Computed values

ordered Mg$_{0.5}$Cd$_{0.5}$O in Cm, no. 8, substitutional aluminum impurity at the magnesium site ($\mathrm{Al_{Mg}}$), site 2a at 0.26 0 0.76, in the growth that favours it most by r2SCAN with HSE06 band edges (remark: Its formation energy is below zero at every Fermi level, so either the crystal takes up this defect in bulk, or a competing phase that would limit it isn't listed) -> formation energy with Fermi level at valence band top (charge +1) -2.64 eV, formation energy with Fermi level at valence band top (charge 0) -0.28 eV